{"formula": "amorphous O-Si (33.3 at.% Si, balance O)", "case": "chromium-for-silicon substitution (CrSi), mean over sites, Fermi level at the valence band's top, against bcc Cr and Si", "xc": "r²SCAN", "remark": "the same calculation in HSE06 failed its lab check; a learned potential made the glass", "formation energy of the defect with charge +2 [eV]": 3.24, "formation energy of the defect with charge +1 [eV]": 2.56, "formation energy of the defect with charge 0 [eV]": 3.68, "formation energy of the defect with charge -1 [eV]": 7.49, "formation energy of the defect with charge -2 [eV]": 13.93}
{"formula": "amorphous O-Hf (33.3 at.% Hf, balance O)", "case": "ytterbium-for-hafnium substitution (YbHf), mean over sites, Fermi level at the valence band's top, against fcc Yb and hcp Hf", "xc": "r²SCAN", "remark": "the same calculation in HSE06 failed its lab check; a learned potential made the glass; a lower structure may be missing", "formation energy of the defect with charge 0 [eV]": 3.35}
{"formula": "amorphous O-Ga (40 at.% Ga, balance O)", "case": "aluminum-for-gallium substitution (AlGa), mean over sites, Fermi level at the valence band's top, against fcc Al and α-Ga", "xc": "r²SCAN", "remark": "the same calculation in HSE06 failed its lab check; a learned potential made the glass", "formation energy of the defect with charge +1 [eV]": -2.88, "formation energy of the defect with charge 0 [eV]": -2.93}
{"formula": "amorphous Si-N-O (40 at.% N and 20 at.% O, balance Si)", "case": "chlorine-for-nitrogen substitution (ClN), mean over sites, Fermi level at the valence band's top, against Cl2 molecules and N2 molecules", "xc": "HSE", "remark": "this method failed its lab check in oxides; a learned potential made the glass; a lower structure may be missing; the carrier often lies away from the defect", "formation energy of the defect with charge +1 [eV]": 1.79}
{"formula": "amorphous O-Ti (33.3 at.% Ti, balance O)", "case": "chlorine-for-oxygen substitution (ClO), mean over sites, Fermi level at the valence band's top, against Cl2 molecules and O2 molecules", "xc": "r²SCAN", "remark": "the same calculation in HSE06 failed its lab check; a learned potential made the glass", "formation energy of the defect with charge +1 [eV]": -0.03, "formation energy of the defect with charge 0 [eV]": 2.90, "formation energy of the defect with charge -1 [eV]": 5.73}
{"formula": "amorphous O-In-Ga-Zn (14.3 at.% In, 14.3 at.% Ga and 14.3 at.% Zn, balance O)", "case": "tantalum-for-indium substitution (TaIn), mean over sites, Fermi level at the valence band's top, against bcc Ta and tetragonal In", "xc": "r²SCAN", "remark": "the same calculation in HSE06 failed its lab check; a learned potential made the glass; only 1 of 6 sites gave a value", "formation energy of the defect with charge +1 [eV]": -4.51}
{"formula": "amorphous O-Zr-Al (18.2 at.% Zr and 18.2 at.% Al, balance O)", "case": "lead-for-aluminum substitution (PbAl), mean over sites, Fermi level at the valence band's top, against fcc Pb and fcc Al", "xc": "r²SCAN", "remark": "the same calculation in HSE06 failed its lab check; a learned potential made the glass", "formation energy of the defect with charge +1 [eV]": 5.41, "formation energy of the defect with charge 0 [eV]": 7.18, "formation energy of the defect with charge -1 [eV]": 8.32}
{"formula": "amorphous WO3", "case": "Re on W's site, mean over sites, Fermi level at the valence band's top, against hcp Re and bcc W", "xc": "r²SCAN", "remark": "the same calculation in HSE06 failed its lab check; a learned potential made the glass", "formation energy of the defect with charge +1 [eV]": 0.48, "formation energy of the defect with charge 0 [eV]": 2.50, "formation energy of the defect with charge -1 [eV]": 5.06, "formation energy of the defect with charge -2 [eV]": 7.69}
{"formula": "NaCl", "case": "neutral Cl vacancy, rock-salt, charge 0, unpaired electrons: 1", "xc": "RPA+ on HSE06's orbitals", "remark": "this method missed its lab check", "formation energy referenced to half an isolated Cl₂ molecule [eV]": 5.08}
{"formula": "rock-salt NaF", "case": "neutral vacancy on the fluorine sublattice (VF), charge state 0, unpaired electrons: 1", "xc": "r²SCAN", "remark": "not checked against measurements", "formation energy referenced to half an isolated F₂ molecule [eV]": 6.92}
{"formula": "amorphous O-Al-Hf (25 at.% Al and 12.5 at.% Hf, balance O)", "case": "zirconium-for-hafnium substitution (ZrHf), mean over sites, Fermi level at the valence band's top, against ω-Zr and hcp Hf", "xc": "r²SCAN", "remark": "the same calculation in HSE06 failed its lab check; a learned potential made the glass", "formation energy of the defect with charge +1 [eV]": 0.06, "formation energy of the defect with charge 0 [eV]": 0.18, "formation energy of the defect with charge -1 [eV]": 4.61}